Computed values

Calculations on Ti3VN4 (110) (Pm-3m, no. 221) (top layer Ti2N2, then TiVN2 and, on the other side, top layer TiVN2, then Ti2N2) with r2SCAN meta-GGA yield a mean specific surface energy of 2.96 J/m2 and a mean surface stress (fxx + fyy)/2 (tension positive) of 1.8 N/m.
With r2SCAN meta-GGA, we obtain for orthorhombic WP2 (021) (top layer P, then P and W) a mean specific surface energy of 1.74 J/m2 and a mean surface stress (fxx + fyy)/2 (tension positive) of 4.8 N/m.
With r2SCAN+rVV10, we obtain for Ba2Bi (101) (I4/mmm, no. 139) (top layer Ba, then Ba and Bi and, on the other side, top layer Ba, then Bi) a mean specific surface energy of 0.52 J/m2 and a mean surface stress (fxx + fyy)/2 (tension positive) of 0.6 N/m.
With r2SCAN meta-GGA, we obtain for Ti4GeC3 (0001) (P63/mmc, no. 194) (top layer Ge, then Ti and, on the other side, top layer Ti, then C) a mean specific surface energy of 2.61 J/m2 and a mean surface stress (fxx + fyy)/2 (tension positive) of 1.9 N/m.
With r2SCAN meta-GGA, we obtain for B4C (001) (Cm, no. 8) (top layer 2 B, then 2 B, 2 B and B and, on the other side, top layer 2 B, then BC) a mean specific surface energy of 3.87 J/m2 and a mean surface stress (fxx + fyy)/2 (tension positive) of 1.2 N/m.
With r2SCAN meta-GGA, we obtain for the (010) surface of MnRhAs2 (Pmc21) (ending in As over Rh and, on the other side, ending in As over Mn) a mean specific surface energy of 0.86 J/m2 and a mean surface stress (fxx + fyy)/2 (tension positive) of 1.0 N/m.
Calculations on the (001) surface of Sr2GaSi3 (Pmm2) (ending in half a plane of Sr over Ga and, on the other side, ending in half a plane of Sr over Si, Si, Sr and Si) with r2SCAN meta-GGA yield a mean specific surface energy of 0.77 J/m2 and a mean surface stress (fxx + fyy)/2 (tension positive) of 0.9 N/m.
Calculations on SrMgIn3 (001) (I-4m2, no. 119) (top layer a half layer of Sr, then In) with r2SCAN meta-GGA yield a mean specific surface energy of 0.80 J/m2 and a mean surface stress (fxx + fyy)/2 (tension positive) of 0.9 N/m.
Calculations on YNiSn (11-21) (P-62m, no. 189) (top layer 2 Ni, then 2 Y and, on the other side, top layer NiSn, then Y) with r2SCAN meta-GGA yield a mean specific surface energy of 1.19 J/m2 and a mean surface stress (fxx + fyy)/2 (tension positive) of 1.4 N/m.
Calculations on Yb3Pd2Ga9 (011) (Immm, no. 71) (top layer YbGa, then Pd and, on the other side, top layer Ga, then Ga and Yb) with r2SCAN meta-GGA yield a mean specific surface energy of 1.12 J/m2 and a mean surface stress (fxx + fyy)/2 (tension positive) of 0.5 N/m.
Calculations on Sc2PdCu (100) (P4/mmm, no. 123) (top layer PdCu, then 2 Sc and, on the other side, top layer 2 Sc, then PdCu) with r2SCAN meta-GGA yield a mean specific surface energy of 1.68 J/m2 and a mean surface stress (fxx + fyy)/2 (tension positive) of 0.7 N/m.
With r2SCAN meta-GGA, we obtain for Sr4Zn3Al (001) (Pmm2, no. 25) (top layer Sr, then Zn, Zn, Sr and Sr and, on the other side, top layer Sr, then Zn and Al) a mean specific surface energy of 0.39 J/m2 and a mean surface stress (fxx + fyy)/2 (tension positive) of 0.7 N/m.
With r2SCAN meta-GGA, we obtain for L12 NbRh3 (110) (top layer NbRh, then 2 Rh and, on the other side, top layer 2 Rh, then NbRh) a mean specific surface energy of 2.75 J/m2 and a mean surface stress (fxx + fyy)/2 (tension positive) of 1.8 N/m.
With r2SCAN meta-GGA, we obtain for the (01-12) surface of Y3ScAl8 (R3m) (ending in 2 Y over 2 Al and, on the other side, ending in 6 Al over YSc) a mean specific surface energy of 1.40 J/m2 and a mean surface stress (fxx + fyy)/2 (tension positive) of 1.6 N/m.
Calculations on CaScMg6 (10-10) (P-6m2, no. 187) (top layer Sc, then Mg and, on the other side, top layer CaMg, then 2 Mg) with r2SCAN meta-GGA yield a mean specific surface energy of 0.79 J/m2 and a mean surface stress (fxx + fyy)/2 (tension positive) of 0.1 N/m.
With r2SCAN meta-GGA, we obtain for Ni3Bi2S2 (110) (C2/m, no. 12) (top layer S, then NiBi2 and 2 Ni and, on the other side, top layer S, then 2 Ni) a mean specific surface energy of 0.72 J/m2 and a mean surface stress (fxx + fyy)/2 (tension positive) of 0.2 N/m.